SrNb(PO4)2 (space group C2/m) | r2SCAN | bulk elastic modulus: 70 GPa